DFT results

According to SevenNet-0 (machine-learned potential), PrAlSn (space group I41md, #109) has a unit cell volume of 315.2 Å³ and a number of formula units Z of 4.